First-principles data

With r²SCAN+rVV10, we obtain for ZrCuI<sub>6</sub> (C2) a total spin moment of 0.00 μB per formula unit.

Calculations on Zr<sub>2</sub>Mg<sub>3</sub>O<sub>7</sub> (Cmcm) with r²SCAN yield a magnetic moment of 0.00 μB per formula unit.

With r²SCAN+U, we obtain for Cr<sub>2</sub>Al<sub>3</sub>Fe<sub>3</sub>O<sub>12</sub> (R-3) a magnetic moment of 9.0 μB per formula unit.

Calculations on Zn<sub>7</sub>Zr<sub>2</sub> (R-3m) with r²SCAN yield a total magnetic moment of 0.00 μB/formula unit.

Calculations on Ga<sub>2</sub>Co<sub>3</sub>Fe (P4/mmm) with r²SCAN yield a total magnetic moment of 5.21 μB/formula unit.

Calculations on V<sub>3</sub>WC<sub>2</sub>N<sub>2</sub> (P-6m2) with HSE06 (remark: another spin order may be lower) yield a net magnetic moment of 3.41 μB/formula unit.

Calculations on HgTb<sub>2</sub>O<sub>4</sub> (C2/m) with r²SCANh (remark: 4f moments left out) yield a total magnetic moment per formula unit of 0.00 μB.

With r²SCAN, we obtain for MoCo5 (Cmmm) (remark: another spin order may be lower) a net moment per formula unit of 6.59 μB.

Calculations on Pd<sub>3</sub>NaSi<sub>2</sub> (P6/mmm) with r²SCAN yield a total spin moment of 0.00 μB/formula unit.

Calculations on La2PtO2 (P-3m1) with r²SCAN yield a total magnetic moment of 0.00 μB per formula unit.

Calculations on copper manganese arsenide (Pnma) with r²SCAN+rVV10 yield a magnetic moment of 0.00 μB per formula unit.

Calculations on beta-silver molybdate with r²SCAN yield a total spin moment per formula unit of 0.00 μB.

Calculations on Sc2GeS (I41/amd) with r²SCAN yield a total magnetic moment of 0.00 μB per formula unit.

With LDA, we obtain for Nb<sub>2</sub>CrTaV<sub>2</sub>C<sub>6</sub> (C2) (remark: not the ground state) a magnetic moment of 0.00 μB per formula unit.

Calculations on CALYO (Pnma) with r²SCAN yield a total spin moment of 0.00 μB/formula unit.

With r²SCAN, we obtain for IrSb (P6<sub>3</sub>/mmc) a total magnetic moment of 0.00 μB per formula unit.